Calculated properties

formula & theory & remark & result \\
\hline
amorphous SiO2/largely crystalline HfO2 with an oxide layer of 50% Ra and 50% Zr & r²SCAN & a learned potential made the glass & threshold shift -0.737 V; added thickness 3.218 Å; energy per cation from its crystalline oxide -0.601 eV \\
a-SiO$_2$/largely crystalline HfO$_2$ with a layer of (Sc,Tc)O$_x$, Sc:Tc = 50:50 & r²SCAN & a learned potential made the glass & threshold shift -0.241 V; added thickness 4.041 Å \\
amorphous SiO2/HfO2 with an oxide layer of 75% Ta and 25% Nb & r²SCAN & a learned potential made the glass & threshold shift -0.196 V; added thickness 3.34 Å; energy per cation from its crystalline oxide 0.142 eV \\